First-principles data

We ran r2SCANh on Ba8Sr8Ti15GeO48 (space group I4mm) and found that its magnetic moment is 0.00 μB per formula unit. When CsGe2SiP3 (space group Pmc21) is calculated with r2SCAN+rVV10, the magnetic moment is 0.00 μB per formula unit. We ran r²SCAN on TlSr2RuO6 (space group P21/c) and found that its magnetic moment is 0.00 μB per formula unit. When Nb4H3S8 (space group P-6m2) is calculated with r2SCAN+rVV10, the magnetic moment is 0.00 μB per formula unit. When KLiO (space group Cmce) is calculated with r2SCAN+U, the magnetic moment is 0.00 μB per formula unit. We ran vdW-DF2 on Sc3CrO6 (space group R-3) and found that its magnetic moment is 3.0 μB per formula unit. We ran r²SCAN on LaYSi2 (space group Cmcm) and found that its magnetic moment is 0.00 μB per formula unit. When Heusler ErPd2In is calculated with GGA-PBEsol (remark: other calculations of this phase find no net moment), the magnetic moment is 2.64 μB per formula unit. We ran r²SCAN on EuMnNH2 (space group P4/mmm) and found that its magnetic moment is 0.00 μB per formula unit. When Mg(HSO4)2·H2O (space group C2/c) is calculated with r2SCAN+rVV10, the magnetic moment is 0.00 μB per formula unit. When AgGa2AsSe2 (space group I-4m2) is calculated with HSE, the magnetic moment is 0.00 μB per formula unit. When CuAu-ordered Ga2AsP (space group P-4m2) is calculated with HSE, the magnetic moment is 0.00 μB per formula unit. When Sr2MoO4 (space group Cmce) is calculated with r2SCAN+U+rVV10, the magnetic moment is 0.00 μB per formula unit. When Sr(NH3)2Te (space group Fddd) is calculated with r2SCAN+rVV10, the magnetic moment is 0.00 μB per formula unit. We ran r2SCAN+rVV10 on Rb4MoSe2S2 (space group Cmm2) (remark: another spin order may be lower) and found that its magnetic moment is 2.00 μB per formula unit. We ran r²SCAN on HfRhGe (space group P-62m) and found that its magnetic moment is 0.00 μB per formula unit. We ran r2SCAN+U on Mn3V2O8 (space group Cmce) (remark: the magnetic order is undecided) and found that its magnetic moment is 5.00 μB per formula unit. When Zr4TaMoC2N2 (space group Pmma) is calculated with r²SCAN, the magnetic moment is 0.00 μB per formula unit. When Ba2Cu3ScO6 (space group P4/mmm) is calculated with r2SCAN+U, the magnetic moment is 0.00 μB per formula unit. When TaNiPt2 (space group Pmmn) is calculated with r²SCAN, the magnetic moment is 0.00 μB per formula unit. We ran r²SCAN on ScSbO3 (space group R-3) and found that its magnetic moment is 0.00 μB per formula unit. When BaSrRu2O6 (space group Imm2) is calculated with PW91 (remark: another spin order may be lower), the magnetic moment is 3.64 μB per formula unit. We ran r²SCAN on NaVTcO5 (space group C2/c) and found that its magnetic moment is 0.00 μB per formula unit. When TbBi3Se6 (space group P21/m) is calculated with r2SCAN+rVV10 (remark: 4f moments left out), the magnetic moment is 0.00 μB per formula unit. When Ba3Fe2InO9 (space group P-3m1) is calculated with r2SCAN+U, the magnetic moment is 7.01 μB per formula unit. When KSm2AsS2 (space group P-3m1) is calculated with r2SCAN+rVV10 (remark: 4f moments left out), the magnetic moment is 0.00 μB per formula unit. When BiNiO3 (space group R3m) is calculated with r²SCAN (remark: another spin order may be lower), the magnetic moment is 1.0 μB per formula unit. We ran GGA-PBEsol on Fe2B (space group I4/mcm) and found that its magnetic moment is 3.26 μB per formula unit. We ran GGA-PBEsol on Sr2Mn4PbGe3 (space group Amm2) (remark: another spin order may be lower) and found that its magnetic moment is 8.20 μB per formula unit. When Sc6ZnTe2 (space group P-62m) is calculated with r²SCAN, the magnetic moment is 0.00 μB per formula unit. When V2GeC (space group P63/mmc) is calculated with GGA-PBEsol, the magnetic moment is 0.00 μB per formula unit. We ran r2SCANh on PbSeS (space group Ima2) and found that its magnetic moment is 0.00 μB per formula unit.